## ordered K0.2Na0.8F [#12]
r2SCAN+U results
mass density: 2.79 g/cm^3
signed distance to the hull of all other phases (positive above): 34 meV/atom

## NaCl-type CuI
r2SCAN+D4 results
mass density: 6.90 g/cm^3
signed distance to the hull of all other phases (positive above): 235 meV/atom
experiment: CuI (marshite, F-43m): density 5.6 g/cm³ (given as specific gravity)

## Na2O [#129]
r²SCAN results
mass density: 2.52 g/cm^3
E_coh per atom: 2.91 eV/atom
experiment: Na2O (Fm-3m): density 2.395 g/cm³, cohesive energy 879.04 kJ/mol (atomization enthalpy from thermochemical formation enthalpies)

## La2HgO2Se2 [#137]
r²SCAN results
mass density: 7.11 g/cm^3
signed distance to the hull of all other phases (positive above): -12 meV/atom
E_coh per atom: 5.24 eV/atom